Simulation summary

formula, space group, theory, result
BaNb2O6, C2/m, DFT-PBEsol, volume of the unit cell 278.2 Å³; number of formula units Z 2
Sb2Ga2SSe5, P-3m1, r²SCAN+D3(BJ), volume of the unit cell 236.9 Å³; number of atoms in the cell 10; volume per atom 23.69 Å³